PET-OMat-S (machine-learned potential) run on cubic SrTiO3 (space group Pm-3m) finished: conventional cell volume (5 atoms) = 61.29 Å³, volume per atom = 12.26 Å³
rSCAN run on zirconium dodecaboride (space group Fm-3m, no. 225) finished: conventional cell volume (52 atoms) = 401.7 Å³, volume per atom = 7.725 Å³
HSE06 run on Ga2GeO5 (space group Cmcm, no. 63) finished: conventional cell volume (32 atoms) = 341.4 Å³
SevenNet-l3i5 (machine-learned potential) run on WGeSi (space group Cm, no. 8) finished: conventional cell volume = 261.0 Å³, number of atoms in the cell = 18